Simulation summary

| Compound | Symmetry | System | Method | Remark | Result |
|---|---|---|---|---|---|
| Ti | P6/mmm | - | SCAN | - | mean density of states in a window of roughly ±0.2 eV centred on EF 0.866 states/eV per atom; mean Fermi velocity ⟨vF⟩ 2.177 10⁵ m/s |
| Al2 Ni3 Pd1 Ti2 | No. 115 | +3% shear strain between [001] and [100] | HSE06 hybrid DFT | - | mean density of states in a window of roughly ±0.2 eV centred on EF 0.513 states/eV per atom; strain energy 1.129 meV/atom; shear stress 1.819 GPa |
| Al4 Cu1 Nb5 | No. 123 | +1.6% biaxial strain in the (110) plane, other dimensions held | DFT (PBEsol) | - | mean density of states in a window of roughly ±0.2 eV centred on EF 0.608 states/eV per atom; strain energy 7.447 meV/atom; direction-averaged in-plane stress σip (positive for tension) 4.744 GPa |
| ZrTiSSe3 | Pm | - | vdW-DF2 | - | mean density of states in a window of roughly ±0.2 eV centred on EF 0.104 states/eV per atom |
| Cr1 Zr6 | No. 148 | - | DFT (PBEsol) | - | mean density of states in a window of roughly ±0.2 eV centred on EF 1.272 states/eV per atom |
| Pd1 Ta1 | No. 129 | +3% biaxial strain in the (001) plane | HISS | - | mean density of states in a window of roughly ±0.2 eV centred on EF 0.331 states/eV per atom; mean Fermi velocity ⟨vF⟩ 6.487 10⁵ m/s; strain energy 29.65 meV/atom; direction-averaged in-plane stress σip (positive for tension) 9.532 GPa |
| Cd3 Ga1 Sn4 Sr2 | No. 115 | - | r2SCAN-L | doubtful | mean density of states in a window of roughly ±0.2 eV centred on EF 0.253 states/eV per atom |
| F6 Pb1 Ta1 | No. 148 | - | BEEF-vdW | - | mean density of states in a window of roughly ±0.2 eV centred on EF 0.493 states/eV per atom |
| Mg1 Pd5 Sn1 | No. 123 | - | LAK | - | mean density of states in a window of roughly ±0.2 eV centred on EF 0.401 states/eV per atom |
| Hf2NbAl | Cmcm | -1% uniaxial strain along [001] | TASK | - | mean density of states in a window of roughly ±0.2 eV centred on EF 0.685 states/eV per atom |
| C2 Pt1 V5 | No. 71 | - | BEEF-vdW | - | mean density of states in a window of roughly ±0.2 eV centred on EF 1.008 states/eV per atom |
| As1 Sb5 | No. 8 | -2.4% biaxial strain in the (001) plane, other dimensions held | rev-vdW-DF2 | - | mean density of states in a window of roughly ±0.2 eV centred on EF 0.198 states/eV per atom; strain energy 8.316 meV/atom; direction-averaged in-plane stress σip (positive for tension) -1.805 GPa |
| TaNbRu4Ni2 | I4/mmm | - | HSE06 hybrid DFT | - | mean density of states in a window of roughly ±0.2 eV centred on EF 0.527 states/eV per atom |
| (100) Au1 La1 N1 surface | No. 129 | 3.6 Å film | DFT (PBEsol) | doubtful | mean density of states in a window of roughly ±0.2 eV centred on EF 0.258 states/eV per atom |
| Ge2 La1 Pt1 Sn1 | No. 107 | - | HSE06 hybrid DFT | - | mean density of states in a window of roughly ±0.2 eV centred on EF 0.232 states/eV per atom |
| Au3 Nb1 Ni1 | No. 15 | - | DFT (PBEsol) | - | mean density of states in a window of roughly ±0.2 eV centred on EF 0.505 states/eV per atom |